Simulation summary

Ca1 O6 Sr1 Zr2 in P2₁/m by r²SCAN => net magnetic moment per formula unit 0.00 μB